Task: estimate the EAM (force field) result for AgCu5 in P-62m.
Answer: single-crystal elastic constant C44 17.10 GPa, VRH Poisson's ratio 0.421, polycrystalline P-wave velocity 3.948 km/s, polycrystalline transverse sound velocity 1.454 km/s and elastic Debye temperature θ_D 209.0 K

Task: estimate the SevenNet-l3i5 (machine-learned potential) result for TaMoRu4Pt2 in I4/mmm.
Answer: single-crystal elastic constant C44 89.35 GPa, VRH Poisson's ratio 0.372, polycrystalline P-wave velocity 4.978 km/s, polycrystalline transverse sound velocity 2.245 km/s and elastic Debye temperature θ_D 305.4 K

Task: estimate the PET-MAD-S 1.6 (machine-learned potential) result for In6AlP2Sb5 in R3m.
Answer: single-crystal elastic constant C44 20.75 GPa, VRH Poisson's ratio 0.301, Vickers hardness (empirical model) 3.376 GPa, polycrystalline P-wave velocity 3.866 km/s, polycrystalline transverse sound velocity 2.062 km/s and elastic Debye temperature θ_D 217.7 K

Q: What does PET-MAD-S 1.6 (machine-learned potential) give for TiNbSi in P-62m?
A: The single-crystal elastic constant C44 is 99.89 GPa, the VRH Poisson's ratio is 0.262, the polycrystalline P-wave velocity is 7.002 km/s, the polycrystalline transverse sound velocity is 3.974 km/s and the elastic Debye temperature θ_D is 523.4 K.

Task: estimate the PBEsol result for Hg2Cd4SeTe5 in P3m1.
Answer: single-crystal elastic constant C44 11.95 GPa, VRH Poisson's ratio 0.354, polycrystalline P-wave velocity 3.053 km/s, polycrystalline transverse sound velocity 1.450 km/s and elastic Debye temperature θ_D 151.0 K

Q: What does PET-MAD-S 1.6 (machine-learned potential) give for ordered Mg0.25Cd0.25Zn0.5 in I4/mmm?
A: The single-crystal elastic constant C44 is 10.77 GPa, the VRH Poisson's ratio is 0.396, the polycrystalline P-wave velocity is 3.543 km/s, the polycrystalline transverse sound velocity is 1.471 km/s and the elastic Debye temperature θ_D is 190.8 K.

Q: What does SevenNet-l3i5 (machine-learned potential) give for Rb2LiZrOF5 in I4mm?
A: The single-crystal elastic constant C44 is 22.07 GPa, the VRH Poisson's ratio is 0.312, the polycrystalline P-wave velocity is 3.814 km/s, the polycrystalline transverse sound velocity is 1.994 km/s and the elastic Debye temperature θ_D is 261.7 K.

Task: estimate the SevenNet-l3i5+D3(BJ) (machine-learned potential) result for SbICl6 in P-421m.
Answer: single-crystal elastic constant C44 1.40 GPa and VRH Poisson's ratio 0.362